{"compound": "Ni3Mg2F12", "space_group": "R-3, rhombohedral", "method": "r2SCAN+U", "D_calc [g cm⁻³]": 4.01, "ΔE vs. competing phases [meV/atom]": 29}
{"compound": "VLaBa2O6", "space_group": "Cmc21, orthorhombic", "method": "r2SCAN", "D_calc [g cm⁻³]": 5.06, "ΔE vs. competing phases [meV/atom]": 39, "atomisation energy per atom [eV atom⁻¹]": 6.18}
{"compound": "Cu2Eu3P2N", "space_group": "R-3m, rhombohedral", "method": "r2SCAN", "D_calc [g cm⁻³]": 7.27, "ΔE vs. competing phases [meV/atom]": 51, "atomisation energy per atom [eV atom⁻¹]": 4.24, "N(E_F) [per eV per atom]": 0.99}
{"compound": "durangite (NaAlAsO4F)", "method": "r2SCAN", "D_calc [g cm⁻³]": 3.91, "ΔE vs. competing phases [meV/atom]": -43, "atomisation energy per atom [eV atom⁻¹]": 4.92, "measured": "density 3.9 g/cm³ (durangite, single crystal, approximate, from specific gravity)"}
{"compound": "BiTe2", "space_group": "C2/m, monoclinic", "method": "r2SCAN+rVV10", "D_calc [g cm⁻³]": 7.35, "atomisation energy per atom [eV atom⁻¹]": 2.68, "N(E_F) [per eV per atom]": 0.134}
{"compound": "zinc dihydroxide", "space_group": "R-3m, rhombohedral", "method": "r2SCAN+rVV10", "D_calc [g cm⁻³]": 4.01, "atomisation energy per atom [eV atom⁻¹]": 3.69, "measured": "Zn(OH)2 (ε, P212121): density 3.053 g/cm³"}
{"compound": "ZrLu2S4", "space_group": "Cmmm, orthorhombic", "method": "r2SCAN", "D_calc [g cm⁻³]": 6.30, "ΔE vs. competing phases [meV/atom]": 81, "atomisation energy per atom [eV atom⁻¹]": 5.85, "N(E_F) [per eV per atom]": 0.42}
{"compound": "Pb4CdCs2", "space_group": "Imm2, orthorhombic", "method": "r2SCAN+rVV10", "D_calc [g cm⁻³]": 5.98, "ΔE vs. competing phases [meV/atom]": 83, "atomisation energy per atom [eV atom⁻¹]": 2.38}